First-principles data

HSE06+D3(BJ) run on Sb2TeSe4 [C2/m, monoclinic] finished: unit cell volume (14 atoms) = 406.2 Å³
PBEsol run on InAgAuCo [F-43m, cubic] (remark: not the ground state) finished: unit cell volume (16 atoms) = 256.5 Å³, volume per atom = 16.03 Å³
r2SCAN run on chalcopyrite MgSiP2 [I-42d] finished: unit cell volume = 332.8 Å³, number of atoms in the cell = 16
MACE-MPA-0 (machine-learned potential) run on TiZrGe2O8 [I-4, tetragonal] finished: volume of the unit cell = 247.2 Å³, number of atoms in the cell = 24